Computed values

[r2SCAN+rVV10] C15H17NO2S (P-1): energy above hull (E_hull) = 164 meV atom⁻¹, cohesive energy = 4.85 eV/atom, density = 1.36 g/cm³
[SevenNet-l3i5 (machine-learned potential)] Ta₂WReP₄ (P6̄m2, #187): lowest zone-center optical phonon frequency (negative if imaginary) = 72.74 cm⁻¹
[r2SCAN with HSE06 band edges] MgBeSi₂P₄ (I4̄, #82), O dopant on a P site (OP): zero-phonon line (ZPL) for hole capture at q = 0 = 1.22 eV, reorganization energy for hole capture by the q = 0 defect = 0.69 eV, mean phonon energy ħω for hole capture at q = 0 = 25 meV, lower-bound Huang-Rhys factor for capture of a hole by the defect with charge 0 = 27.2, classical NMP hole-capture barrier (initial charge state 0) = 0.10 eV, vertical emission energy for radiative hole capture by the 0 state = 0.53 eV
[r²SCAN] Hf₉N₁₀ (P2/m, #10): density = 12.59 g/cm³, cohesive energy = 7.41 eV/atom, D(EF) = 0.262 per eV per atom
[r²SCAN] Zr₄In₃ (P6/mmm, #191): ħω_p = 3.79 eV, RMS Fermi velocity = 5.91 ×10⁵ m/s, interconnect figure of merit ρλ = 21.6 ×10⁻¹⁶ Ω m², smallest principal plasma frequency = 2.99 eV, ħω_p (max) = 5.02 eV, best-axis ρλ = 13.4 ×10⁻¹⁶ Ω m²
[r2SCAN+rVV10] Cs₃Bi₂ScS₆ (C2/m, #12): hole effective mass mh* at 2° from [100] = 0.60 m₀, b-axis hole effective mass = 0.65 m₀, hole mass 2° off the ab-plane normal = 4.8 m₀
[r2SCAN+rVV10] CsCdBr3 (P63/mmc): per-atom electron population of the occupied Cs(5p) states = 6.0, DOS-weighted average of E − E_VBM over occupied Cs 5p states = -6.73 eV, per-atom electron population of the occupied Cd(4d) states = 10, DOS-weighted average of E − E_VBM over occupied Cd 4d states = -7.17 eV, per-atom electron population of the occupied Br(4p) states = 5.7, DOS-weighted average of E − E_VBM over occupied Br 4p states = -1.29 eV
[optB88-vdW] Na₂Sc₂As₂O (I4/mmm, #139), uniaxial strain ε = +2.4% along [001]: DOS within ~0.2 eV of EF = 0.100 states/eV per atom
[r2SCAN+U] KSr₂UO₅ (Immm, #71): electron band mass = 2.60 m₀
[r²SCAN] Ba₂PtCu₃Sb₄ (P4̄m2, #115): wavelength at the reflectance minimum = 650 nm, reflectance R(λ_dip) = 37 %
[LDA] Ta3Mo5 (Im-3m): enthalpy of formation = -0.16 eV/atom
[HSE06+BSE] HfZrSi₂O₈ (I4̄, #82), biaxial ε∥ = -2.4%, (001) plane: binding energy E_bind of the lowest momentum-direct exciton = 0.903 eV, energy of the first bright exciton = 5.600 eV, refractive index at 589 nm including excitonic effects = 2.078
[r²SCAN] UCN (C2/m, #12): enthalpy of formation = -0.93 eV/atom
[r2SCAN+U] AgCoScF₆ (P3̄1c, #163): Sc–F nearest-neighbor distance = 2.03 angstrom, Co–F nearest-neighbor distance = 2.05 angstrom, Ag–F nearest-neighbor distance = 2.46 angstrom
[r2SCAN + SOC] Ba₄PbF₁₀ (I4/mmm, #139): valence-band spin splitting = 0.00 meV, k-linear spin-splitting coefficient of the valence band = 0.00 eV Å, spin-splitting energy ΔE (CB) = 0.00 meV, spin-splitting coefficient αCB = 0.00 eV Å
[r²SCAN] Ti₆RuZn₅ (Cmmm, #65): per-atom electron population of the occupied Ti(3d) states = 3.1, Ti 3d-band center vs. EF (occupied states) = -1.67 eV, per-atom electron population of the occupied Ru(4d) states = 7.4, Ru 4d-band center vs. EF (occupied states) = -3.01 eV, per-atom electron population of the occupied Zn(3d) states = 9.9, Zn 3d-band center vs. EF (occupied states) = -7.43 eV